Simulation summary

## LiDyO2 (Pnma)
r2SCAN meta-GGA results
self-trapped hole level depth: 1.62 eV
self-trapping energy E_ST of a hole: 0.54 eV